First-principles data

MgSn$_5$Te$_6$ (space group C2/m, no. 12) by r2SCAN+rVV10 → elastic constant C$_{11}$ 82.2 GPa, elastic constant C$_{12}$ 22.0 GPa, elastic constant C$_{13}$ 34.0 GPa, elastic constant C$_{22}$ 83.7 GPa, elastic constant C$_{23}$ 36.5 GPa, elastic constant C$_{33}$ 69.5 GPa
Mn$_2$Co$_4$AlGe (space group R$\bar{3}$m, no. 166) by DFT (PBEsol) → electronic density of states near the Fermi level (within about 0.4 eV) 0.476 states/eV per atom, spin polarization P close to the Fermi level 73.32 %, largest local spin magnetic moment μ$_{spin}$ 2.776 μ_B